Task: estimate the DFT-r2SCAN result for orthorhombic SeY2Zn (Cmcm).
Answer: G 42.9 GPa, E 108 GPa, lateral contraction ratio ν 0.26, mass per unit volume 5.61 g cm⁻³, bulk modulus (K) 73.8 GPa and Ranganathan–Ostoja-Starzewski anisotropy index 1.1